Simulation summary

| Crystal | Symmetry | Case | Functional | Result |
|---|---|---|---|---|
| rhombohedral Bi$_2$Te$_3$ | No. 166 | V$_\text{Bi}$ center, in the growth limit that most favours this defect | r2SCAN+rVV10 with HSE06 band edges | defect formation enthalpy with the Fermi energy at midgap 0.79 eV |
| Ti4NbCo | P4/mmm | - | HSEsol | density of states within about 0.4 eV of the Fermi energy 0.770 states/eV per atom; spin polarization near the Fermi level 1.33 %; largest local spin magnetic moment μ$_{spin}$ 1.528 Bohr magnetons |